Simulation summary

tetragonal AgInTe2 (silver indium telluride) in P-4m2 by r²SCAN + spin-orbit coupling (remark: The undoped crystal's own electrons and holes change the coefficient by 10 μV/K or more up to 10¹⁸ per cm³ at 300 K, up to 10¹⁹ at 600 K and up to 10²⁰ at 900 K, and the second set's often at heavier doping and lower temperature too. Those values, of which some even have their sign reversed, hang on the gap, and on giving electrons and holes the same relaxation time. r2SCAN usually makes a gap too narrow. HSE06 gives these bands a gap of 0.45 eV) => intrinsic S at room temperature (DOS scattering model) -176 μV K⁻¹, intrinsic S at T = 600 K (DOS scattering model) -95 μV K⁻¹, intrinsic S at T = 900 K (DOS scattering model) -71 μV K⁻¹
triclinic C12H10Cl2HgN2O4 in P-1 by r²SCAN+rVV10 => nearest-neighbour bond length d(H–O) 1.02 Å, nearest-neighbour bond length d(H–C) 1.08 Å, nearest-neighbour bond length d(C–O) 1.24 Å, nearest-neighbour bond length d(N–C) 1.33 Å, C–C nearest-neighbor distance 1.38 Å, nearest-neighbour bond length d(N–Hg) 2.42 Å